Computed values

Formula & Space group & Case & Theory & Remark & Result \\
\hline
RbCuIrBr6 & C2, #5 & - & r2SCAN+rVV10 shifted to the HSE06 gap & - & calculated onset above band gap 0.06 eV; direct absorption at 589 nm 11 per μm; efficiency of an ideal solar cell 0.5 μm thick by direct absorption 27.5 % \\
CsNO2 & P3121 & Ba on Cs's site & r2SCAN with HSE06 band edges & further charges may be stable & zero phonon line (hole capture at charge 0) 2.18 eV; relaxation energy (hole capture at charge 0) 1.22 eV; mean phonon energy (hole capture at charge 0) 98 meV; emission peak if radiative (hole capture at charge 0) 0.97 eV; emission width at 300 K (hole capture at charge 0) 0.83 eV \\
Cd4Te3Se & P-43m & - & r2SCAN+rVV10 & - & mean linear thermal expansion (1000 K) 4.8 ppm/K; mean linear thermal expansion (1300 K) 4.8 ppm/K \\
(1 1 1)-oriented LaAsTe surface & Pnma, #62 & - & r2SCAN+rVV10 & - & surface semilocal electron affinity 3.92 eV; surface semilocal ionisation energy 4.15 eV \\
SrPr3Ir2Ge6 & P6/mmm, #191 & - & r²SCAN & - & shear modulus 54 GPa; Young's modulus 134 GPa \\
BaY2Si2O7F2 & P-1, #2 & missing silicon atom, site 2i at 0.27 0.93 0.22 & HSE06 & - & transition level above valence band (-2/-4) 3.63 eV; transition level below conduction band (-2/-4) 3.30 eV \\
RhPt2 & Cmcm & - & r²SCAN & - & energy of formation -0.02 eV per atom \\
Ba3SeS2 & Immm, #71 & at 600 K & r2SCAN+rVV10 & - & frequency below which heat is carried (50%) 40 cm-1; frequency below which heat is carried (90%) 85 cm-1 \\
K2Cu3(SeO3)4 & P-1, #2 & - & r2SCAN+U & - & largest atomic moment 0.73 μB; magnetisation 0.00 T; lead of parallel spins over the best other order -6 meV per magnetic atom \\
Ti5FeCo6 & Immm, #71 & - & r²SCAN & - & electrons per atom (filled shells, Ti 3d) 3.0; band centre from the Fermi level (filled shells, Ti 3d) -2.44 eV; electrons per atom (filled shells, Fe 3d) 6.5; band centre from the Fermi level (filled shells, Fe 3d) -3.75 eV; electrons per atom (filled shells, Co 3d) 7.8; band centre from the Fermi level (filled shells, Co 3d) -2.73 eV \\
Sr2Rh2Zn3 & C2/m & - & r²SCAN & - & shear modulus 26.9 GPa; Young's modulus 70.8 GPa; Poisson ratio 0.32; density 6.49 g/cm³; hydrostatic bulk modulus 62.8 GPa; universal anisotropy index 1.2 \\
Bi2V3(PO4)6 & P1, #1 & - & HSE06 & - & calculated band gap 2.12 eV \\